Simulation summary

r2SCAN meta-GGA gives Li2ScSbO (space group P4/mmm) an avg. Bader vol. (Li) of 3.4 Å^3, an avg. Bader vol. (Sc) of 10.7 Å^3, an avg. Bader vol. (Sb) of 41.4 Å^3 and an avg. Bader vol. (O) of 15.8 Å^3.

PBEsol+DMFT predicts that PbRu2S6 (space group P-31m) (pressure: 4 GPa) has a maximum long-time d-shell magnetic moment in the paramagnetic phase of 0.000 μ_B and a largest unscreened (instantaneous) d-shell local moment of 1.362 μ_B.

PET-OMAD-S (machine-learned potential) gives In4AlAs2Bi3 (space group Imm2) (remark: metallic, and in good metals electrons carry most of the heat; the lattice part leaves out scattering by electrons, so may be too high) a lowest zone-centre optic mode frequency (negative when imaginary) of 24.49 cm⁻¹, a κ_l,avg (300 K) of 1.702 W/m-K and an average lattice thermal conductivity of the isotopically pure crystal at 300 K of 1.703 W/m-K.

r2SCAN meta-GGA gives ScZrGa (space group Fmmm) a net spin moment of 0.00 μB per atom.

r2SCAN meta-GGA gives Hg6Si2O7 (space group C2/m) an rms vibrational amplitude of Hg in the a direction at 298 K of 0.088 Å, a r.m.s. amplitude of vibration of mercury parallel to the b axis at 298 K of 0.149 Å, a root mean square atomic displacement (Hg, ∥ c, 298 K) of 0.137 Å, an rms vibrational amplitude of Si in the a direction at 298 K of 0.068 Å, a r.m.s. amplitude of vibration of silicon parallel to the b axis at 298 K of 0.108 Å and a root mean square atomic displacement (Si, ∥ c, 298 K) of 0.103 Å.

r²SCAN+U gives La2ZnNiO6 (space group R-3) a formation energy per atom of -2.55 eV per atom.

r2SCAN meta-GGA gives Na2CaCdAs2 (space group Pmc21) a m_e* along a of 0.094 m_0, an electron effective mass along the c axis of 0.11 m_0 and an electron effective mass along [010] of 0.13 m_0.

r2SCAN meta-GGA predicts that ScPd2Cu2 (space group C2/m) has an interband ε_2 at 3 eV of 13 and an interband ε_2 at 5 eV of 7.2.